HfTiO4 [P21/c] by SevenNet-l3i5+D3(BJ) (machine-learned potential) -> cell volume V 138.0 Å³, number of atoms in the cell 12, volume per atom 11.50 Å³
CsRb2Cu2Cl6 [C2/m] by r2SCAN+rVV10 -> cell volume V 700.3 Å³, number of formula units Z 2
TlGeSbO6 [P312] by DFT (r2SCAN) -> cell volume V 107.3 Å³, number of atoms in the cell 9
Rh2Cu3 [R-3m] by hybrid DFT (HSE06) -> cell volume V (hexagonal axes, Z = 3) 191.2 Å³
Mn2Ho5B2C5 [Cmmm] by DFT (PBE) -> cell volume V 393.1 Å³, number of atoms in the cell 28, volume per atom 14.04 Å³
TlRb2Br3 [Immm] by PET-OMat-S (machine-learned potential) -> cell volume V 499.8 Å³, number of formula units Z 2, volume per atom 41.65 Å³
La6MgSi [P4/mmm] by DFT (PBEsol) -> cell volume V 234.1 Å³, number of atoms in the cell 8, volume per atom 29.26 Å³
GaTa2C MAX phase by DFT (PBEsol) -> cell volume V 111.8 Å³, number of atoms in the cell 8